{"formula": "Bi4MgO8", "sg": "P-1", "xc": "LDA", "unit cell volume [Å³]": 190.6, "number of atoms in the cell": 13}
{"formula": "BaCuZn2", "sg": "R-3m", "xc": "r2SCAN", "unit cell volume (hexagonal axes, Z = 3) [Å³]": 281.8}
{"formula": "UNi4Sn", "sg": "F-43m", "xc": "PBEsol", "unit cell volume (Z = 4) [Å³]": 333.6}
{"formula": "HgSbTe2", "sg": "P-6m2", "xc": "PBE", "unit cell volume (4 atoms) [Å³]": 150.4}
{"formula": "HgAl2Te4", "sg": "C2", "xc": "PBEsol+D3", "conventional cell volume [Å³]": 432.0, "number of atoms in the cell": 14}
{"formula": "As3CuMn3Sr", "sg": "Pmm2", "xc": "r2SCAN", "cell volume (Z = 1) [Å³]": 160.6}
{"formula": "O8Si2V3", "sg": "Cmce", "xc": "HSE06", "unit cell volume (Z = 4) [Å³]": 523.1}
{"formula": "Al3HfNi3Zr2", "sg": "Amm2", "xc": "PET-OMat-S (machine-learned potential)", "cell volume V [Å³]": 285.9, "number of formula units Z": 2, "volume per atom [Å³]": 15.88}
{"formula": "HgSSeZn", "sg": "P2/m", "xc": "PBEsol", "conventional cell volume [Å³]": 156.0, "number of atoms in the cell": 8}
{"formula": "Pb4I3Br5", "sg": "P3m1", "xc": "r²SCAN+rVV10", "unit cell volume (12 atoms) [Å³]": 452.6}
{"formula": "O10Pb4Ti", "sg": "P-1", "xc": "r2SCAN", "volume of the conventional unit cell (Z = 2) [Å³]": 397.5}
{"formula": "Al3InN4", "sg": "Pmmm", "xc": "PBEsol", "volume of the conventional unit cell [Å³]": 75.81, "number of formula units Z": 1}
{"formula": "Al3Ga3N4As2", "sg": "Amm2", "xc": "PBE", "volume of the conventional unit cell [Å³]": 368.7, "number of atoms in the cell": 24}
{"formula": "PbSiGe2", "sg": "Cm", "xc": "PBE", "conventional cell volume [Å³]": 651.2, "number of atoms in the cell": 24}
{"formula": "AsB2N", "sg": "P-4m2", "xc": "GFN1-xTB (tight binding)", "conventional cell volume [Å³]": 38.25, "number of formula units Z": 1}
{"formula": "ordered Sr0.5Ca0.5Te2", "sg": "P4/nbm", "xc": "MACE-MPA-0 (machine-learned potential)", "cell volume V (12 atoms) [Å³]": 406.6, "volume per atom [Å³]": 33.88}